Simulation summary

Sr3IO6 [R-3, rhombohedral]; r²SCAN; E_hull: 96 meV per atom; energy of cohesion: 4.48 eV per atom; crystallographic density Dx: 4.82 g cm⁻³; formation energy with SOC: -2.108 eV per atom
CaV4O10 [Aem2, orthorhombic]; r²SCAN; E_hull: 43 meV per atom; energy of cohesion: 5.98 eV per atom; crystallographic density Dx: 3.48 g cm⁻³
Lu2NBr3 [C2/m, monoclinic]; r2SCAN+rVV10; E_hull: 46 meV per atom; energy of cohesion: 5.12 eV per atom; crystallographic density Dx: 6.85 g cm⁻³
Tl2AgVCl6 [C2/m, monoclinic]; r2SCAN+U+rVV10; E_hull: 20 meV per atom; crystallographic density Dx: 4.90 g cm⁻³; formation energy with SOC: -1.155 eV per atom
MgHfF6 [Fm-3m, cubic]; r²SCAN; E_hull: 0.0 meV per atom; energy of cohesion: 5.66 eV per atom; crystallographic density Dx: 4.18 g cm⁻³; formation energy with SOC: -3.993 eV per atom
MgHf(SO4)3 [R3c, rhombohedral]; r²SCAN; E_hull: 0.0 meV per atom; energy of cohesion: 5.11 eV per atom; crystallographic density Dx: 3.31 g cm⁻³; formation energy with SOC: -2.107 eV per atom
Pa3PuN7 [Cmcm, orthorhombic]; r²SCAN; E_hull: 36 meV per atom; energy of cohesion: 6.78 eV per atom; crystallographic density Dx: 11.12 g cm⁻³; formation energy with SOC: -1.766 eV per atom
Ca2PuZrN4 [P2/m]; r²SCAN; E_hull: 8 meV per atom; energy of cohesion: 5.63 eV per atom; crystallographic density Dx: 6.92 g cm⁻³; formation energy with SOC: -1.618 eV per atom
BiCuSnSe3 [P2_1/m, monoclinic]; r2SCAN+rVV10; E_hull: 68 meV per atom; energy of cohesion: 3.36 eV per atom; crystallographic density Dx: 6.90 g cm⁻³; formation energy with SOC: -0.275 eV per atom
AgNiCo3O8 [C2/m, monoclinic]; r2SCAN+U; E_hull: 108 meV per atom; crystallographic density Dx: 5.26 g cm⁻³
CaInPuCl6 [P-31c]; r2SCAN+rVV10; E_hull: 61 meV per atom; energy of cohesion: 4.05 eV per atom; crystallographic density Dx: 3.57 g cm⁻³; formation energy with SOC: -2.206 eV per atom
AcAsO3 [P21/m]; r²SCAN; E_hull: 0.0 meV per atom; energy of cohesion: 5.69 eV per atom; crystallographic density Dx: 7.58 g cm⁻³; formation energy with SOC: -2.705 eV per atom
CsRhTe2 [R-3m, rhombohedral]; r2SCAN+rVV10; E_hull: 39 meV per atom; energy of cohesion: 3.63 eV per atom; crystallographic density Dx: 6.71 g cm⁻³; formation energy with SOC: -0.716 eV per atom
rhombohedral CsPbF3; r²SCAN; E_hull: 0.0 meV per atom; energy of cohesion: 3.93 eV per atom; crystallographic density Dx: 5.97 g cm⁻³; formation energy with SOC: -2.636 eV per atom; vs experimental value: CsPbF3 (Pm-3m): density 6 g/cm³
TlBS3 [Cc, monoclinic]; r²SCAN; E_hull: 7 meV per atom; energy of cohesion: 3.88 eV per atom; crystallographic density Dx: 4.68 g cm⁻³; formation energy with SOC: -0.422 eV per atom
Rb6AuH3Cl2 [C2/m]; r2SCAN+rVV10; E_hull: 37 meV per atom; energy of cohesion: 2.44 eV per atom; crystallographic density Dx: 3.43 g cm⁻³; formation energy with SOC: -0.895 eV per atom
Cu2Co3Mn3O16 [Cm, monoclinic]; r2SCAN+U (remark: One compound that might be among its lowest competing phases, Cu2Co3MnO8 (structure by analogy, space group P4_332, with 56 atoms in its primitive cell), went uncalculated, so the energy above the hull may be too low); E_hull: 207 meV per atom
SrC4O4·3H2O [P-1]; r2SCAN+rVV10; E_hull: 165 meV per atom; energy of cohesion: 4.89 eV per atom; crystallographic density Dx: 2.41 g cm⁻³
ordered CsI0.6Br0.4 [C2/m, monoclinic]; r2SCAN+rVV10; E_hull: 46 meV per atom; energy of cohesion: 2.98 eV per atom; crystallographic density Dx: 3.82 g cm⁻³; formation energy with SOC: -1.851 eV per atom
YCrO3 [Pnma]; r2SCAN+U; E_hull: 0.0 meV per atom; crystallographic density Dx: 5.73 g cm⁻³; vs experimental value: density 5.746 g/cm³ (perovskite, from unit-cell volume)
Ni2CoV2O8 [Cmce, orthorhombic]; r2SCAN+U; E_hull: 0.0 meV per atom; crystallographic density Dx: 4.80 g cm⁻³
ordered BaSe0.5S0.5 [R-3m, rhombohedral]; r2SCAN+rVV10; E_hull: 4 meV per atom; energy of cohesion: 4.98 eV per atom; crystallographic density Dx: 4.67 g cm⁻³
Rb2HfAs2S6 [P-3]; r2SCAN+rVV10; E_hull: 0.0 meV per atom; energy of cohesion: 4.08 eV per atom; crystallographic density Dx: 3.93 g cm⁻³; formation energy with SOC: -1.083 eV per atom
AlSeCl7 [P1]; r2SCAN+rVV10; E_hull: 0.0 meV per atom; energy of cohesion: 2.86 eV per atom; crystallographic density Dx: 2.47 g cm⁻³
K2MnGeTe4 [I-42m, tetragonal]; r2SCAN+rVV10; E_hull: 0.0 meV per atom; energy of cohesion: 3.15 eV per atom; crystallographic density Dx: 4.64 g cm⁻³; formation energy with SOC: -0.727 eV per atom
C18H28CuN6O10 [P-1]; r2SCAN+rVV10; E_hull: 254 meV per atom; energy of cohesion: 4.56 eV per atom; crystallographic density Dx: 1.65 g cm⁻³
C24H12B2N4O4 [P-1, triclinic]; r2SCAN+rVV10; E_hull: 396 meV per atom; energy of cohesion: 5.65 eV per atom; crystallographic density Dx: 1.51 g cm⁻³
Tm2(CO3)3 [I2_13, cubic]; r²SCAN (remark: 4f levels left out); E_hull: 0.0 meV per atom; crystallographic density Dx: 4.72 g cm⁻³
NbHSeS [R3m]; r2SCAN+rVV10; E_hull: 0.0 meV per atom; energy of cohesion: 4.66 eV per atom; crystallographic density Dx: 5.30 g cm⁻³
Ba3BiP [P2_1/c, monoclinic]; r2SCAN+rVV10; E_hull: 35 meV per atom; energy of cohesion: 3.74 eV per atom; crystallographic density Dx: 5.37 g cm⁻³; formation energy with SOC: -1.183 eV per atom
NdPaO4 [R-3m, rhombohedral]; r²SCAN (remark: 4f levels left out); E_hull: 0.0 meV per atom; crystallographic density Dx: 8.83 g cm⁻³
Na3ScCr2Te6 [C2/m, monoclinic]; r2SCAN+rVV10; E_hull: 24 meV per atom; energy of cohesion: 3.46 eV per atom; crystallographic density Dx: 5.09 g cm⁻³; formation energy with SOC: -0.941 eV per atom